Computed values

Pb2Si3C3Sn2 (P3m1, trigonal)
functional: rev-vdW-DF2
volume of the conventional unit cell (10 atoms): 186.6 Å³